DFT results

* Cu2Ti3Zr [P4mm]: r2SCAN zirconium electric field gradient (Vzz) -6.40 ×10²¹ V/m², asymmetry parameter η of the Zr EFG tensor 0.00, unsigned quadrupole coupling constant (QCC) of Zr 27.2 MHz, maximum zirconium nuclear quadrupole resonance (NQR) frequency 8.17 MHz